Computed values

r2SCAN+D3(BJ) run on SnReS₄ in Cm finished: bulk modulus B = 49 GPa
r2SCAN with HSE06 band edges run on CaSn(BO₃)₂ in R-3, Sn-site Sb (Sb_Sn) finished: (1-/1+) level relative to the valence band maximum = 4.05 eV, (1-/1+) level's depth below the conduction band minimum = 1.83 eV
r2SCAN run on Ca2IrPt3Ga4 in P-4m2 finished: volume = 18.5 Å3/atom
r2SCAN+rVV10 shifted to the HSE06 gap run on C21H16O2S in P1 finished: direct absorption edge (α = 1 μm⁻¹) = 4.03 eV, calculated absorption onset relative to the band gap = 0.03 eV, direct absorption edge (α = 10 μm⁻¹) = 4.57 eV, absorption coefficient at 589 nm from direct transitions = 0.00 per μm, limiting efficiency of a 0.5-micrometre-thick solar cell based on the direct absorption spectrum = 0.0 %
r2SCAN run on V₃NiRh₄ in Pmma finished: average Bader volume of V = 9.6 Å^3, average Bader volume of Ni = 11.2 Å^3, average Bader volume of Rh = 16.2 Å^3
r2SCAN+rVV10 run on zinc aluminum oxide glass (Al/(Zn+Al) = 0.27) (remark: a learned potential made the glass; this method failed its lab check; its conductivities tend to be low) finished: Allen-Feldman thermal conductivity at 100 K = 0.435 W m-1 K-1, Allen-Feldman thermal conductivity at 150 K = 0.562 W m-1 K-1, Allen-Feldman thermal conductivity at 200 K = 0.649 W m-1 K-1, Allen-Feldman thermal conductivity at 250 K = 0.709 W m-1 K-1, Allen-Feldman thermal conductivity at 400 K = 0.804 W m-1 K-1, Allen-Feldman thermal conductivity at 500 K = 0.834 W m-1 K-1
r2SCAN+rVV10 run on MnTe₂S₆ in C2/m finished: magnetization M = 0.00 μB per atom
r2SCAN shifted to the HSE06 gap run on YWB₄ in Pbam finished: n_a(589 nm) = 3.51, refractive index n along [010] at λ = 589 nm = 4.05, refractive index along the c axis at 589 nm = 3.76
r2SCAN with HSE06's shift run on amorphous Al60Hf40 oxynitride with 30% N (remark: a learned potential made the glass) finished: calculated optical band gap (Tauc) = 4.362 eV, index of refraction at 633 nm = 2.036
LDA run on Ba₂Sr₂AsSbBr₂ in P2/m (remark: doubtful: it includes the strain energy of another functional's geometry) finished: heat of formation = -1.63 eV/atom
r2SCAN run on YFe₈Al₄ in I4/mmm finished: shortest Fe–Fe bond length = 2.49 Å, shortest Fe–Al bond length = 2.61 Å, shortest Y–Al bond length = 2.97 Å
r2SCAN run on CaZrZn in I4/mmm finished: lightness in the CIE L*a*b* color space = 82, CIELAB red-green coordinate a* = -4, b* (CIELAB color) = 10, chroma C* = 11
r2SCAN run on KYMg₂Se₄ in P-3m1 finished: mass per unit volume = 3.68 g cm⁻³, decomposition energy ΔE_d (compound minus competing phases) = 34 meV/atom, E_coh per atom = 4.05 eV/atom
r2SCAN run on Nb₂C in P4₂/mnm finished: mass per unit volume = 7.678 g cm⁻³, mean NN distance = 2.154 Å, unit-cell parameter a = 5.159 Å, unit-cell edge length c = 3.215 Å, mean distance d_avg of the 3 nearest atoms from the Nb site = 2.181 Å [measured: Nb2C (Fe2N type, P63/mmc): density = 7800 kg/m³]
r2SCAN run on Ca3Al2As4 in C2/c finished: ε_s = 17.7
r2SCAN+SOC run on Cu₃VSe₂S₂ in Cmm2, electron transport (remark: The undoped crystal's own electrons and holes change the coefficient by 10 μV/K or more up to 10¹⁹ per cm³ at 900 K, and the second set's often at heavier doping and lower temperature too. Those values, of which some even have their sign reversed, hang on the gap, and on giving electrons and holes the same relaxation time. r2SCAN usually makes a gap too narrow. HSE06 gives these bands a gap of 1.77 eV) finished: S (300 K, doping 1e+18 cm⁻³) = -672 μV K⁻¹, S (300 K, doping 1e+19 cm⁻³) = -474 μV K⁻¹, S (300 K, doping 1e+20 cm⁻³) = -280 μV K⁻¹, S (300 K, doping 1e+21 cm⁻³) = -114 μV K⁻¹
r2SCAN run on CaRhSi₂ in Cmcm finished: V_zz(Ca) = 1.70 ×10²¹ V/m², asymmetry parameter η of the Ca EFG tensor = 0.08, abs(C_Q) for Ca = 1.67 MHz, highest nuclear quadrupole resonance frequency of calcium = 0.359 MHz, V_zz(Rh) = 5.34 ×10²¹ V/m², asymmetry parameter η of the Rh EFG tensor = 0.39
PBEsol+DMFT at 600 K with a fixed double counting run on Sm₃CoGa₂ in Pnma (remark: 4f levels left out) finished: smaller of the magnetic-ion shares of the valence and conduction band edge states in DMFT, taken as 0 when no gap exists or a wide band sets it = 0.00 %
r2SCAN+rVV10 shifted to the HSE06 gap run on RbKGeBr₄ in I4mm finished: calculated absorption onset relative to the band gap = 0.00 eV, absorption coefficient at 589 nm from direct transitions = 11 per μm, limiting efficiency of a 0.5-micrometre-thick solar cell based on the direct absorption spectrum = 31.4 %
r2SCAN run on Sr₃Al₂Sn₂ in Immm, (100) surface plane, thickness t = 6.7 Å finished: E_vac − E_F = 3.16 eV
r2SCAN+U run on Li₂MgFeF₆ in P1 finished: electron density-of-states effective mass = 33 m0, 300 K effective density of conduction-band states N_C = 4.7e+21 cm⁻³, energy distance to the next-lowest conduction band with the same spin orientation = 0.02 eV, exchange splitting between the conduction band minima of the two spin channels = 0.27 eV, effective hole mass for density of states calculations = 23 m0, 300 K effective density of valence-band states N_V = 2.8e+21 cm⁻³
r2SCAN+rVV10 run on Ti₂WO₇ in P2₁ finished: calculated lowest direct bandgap = 2.50 eV
r2SCAN+rVV10 run on Y₅BiTe₄ in Immm finished: shortest Y–Te bond length = 3.07 Å, shortest Y–Bi bond length = 3.08 Å
HSE06 run on δ-TaNO finished: calculated E_g = 2.68 eV [measured: TaNO (P21/c): band gap = 2.5 eV]
r2SCAN+U run on Li2CoSnO4 in P2/m finished: valence-band separation E_v1 − E_v2 within the VBM spin channel = 0.40 eV
r2SCAN run on Ca₅As₄P₄ in C2/m, (110) surface plane, outermost layer P, subsurface As, from the bulk band edges finished: VBM depth below vacuum = 4.79 eV
r2SCAN run on Ca₂Ag₃Ga₄Al in P-4m2 finished: wavelength of the dip in reflectivity = 440 nm, reflectance R(λ_dip) = 47 %
r2SCAN run on RbMgCsF₄ in I4mm, constrained to the RbMgTlF₄ lattice finished: wavenumber of the lowest-lying optical phonon at the Brillouin zone centre (negative if imaginary) = 77.59 cm^-1, relative permittivity ε_r (electronic contribution, averaged over directions) = 2.262, long-wavelength index of refraction (isotropic average) = 1.504, refractive index difference n_e − n_o = -0.008
r2SCAN run on BaRhIn₂ in Cmcm, (001) surface plane, outermost layer In, subsurface BaRh finished: E_vac − E_F = 3.70 eV
r2SCAN run on Sr3ZnIn3 in C2/m finished: bulk modulus B = 33 GPa
r2SCAN with HSE06 band edges run on chalcopyrite GaAlN₂, interstitial N (Nᵢ) (remark: further charges may be stable) finished: number of unpaired electrons (q = +3) = 0.00, number of unpaired electrons (q = +2) = 1, number of unpaired electrons (q = +1) = 2, number of unpaired electrons (q = 0) = 1, number of unpaired electrons (q = -1) = 0.00
r2SCAN shifted to the HSE06 gap run on Sr₂PdH₄ in Pnma finished: calculated absorption onset relative to the band gap = 0.36 eV, direct absorption edge (α = 10 μm⁻¹) = 2.96 eV, absorption coefficient at 589 nm from direct transitions = 0.00 per μm, limiting efficiency of a 0.5-micrometre-thick solar cell based on the direct absorption spectrum = 5.4 %